- La2W2O9 in P-1: r²SCAN calculated E_gap 3.5 eV
- melt-quenched amorphous ZrHfBaOx (Zr:Hf:Ba = 74:20:6): r²SCAN+rVV10 (remark: a learned potential made the glass) density 6.229 g/cm^3, E 132.166 GPa, mean cation coordination number 6.529, mean bond length 2.179 Å, energy of formation ΔE_f -3.662 eV per atom
- Ti3MoC3 in Cmcm: r²SCAN C44 143 GPa, C55 138 GPa, C66 166 GPa
- monolayer arsenene on HfN(100): r²SCAN+rVV10 (remark: the sheet didn't stay whole) work of adhesion W_adh for rigid separation 1.838 J m-2, interface distance d 2.826 Å, WF of the contact 2.302 eV, change in vacuum level upon adsorption of the 2D material 1.619 eV